First-principles data

Crystal, Space group, Functional, Result
Tl2CaMnBr6, R-3, HSE, computed least direct gap 4.59 eV; computed band gap with spin-orbit coupling 4.25 eV
YSbO4, I41/a, HSE, computed least direct gap 4.43 eV; computed band gap with spin-orbit coupling 4.43 eV; computed least direct gap with spin-orbit coupling 4.43 eV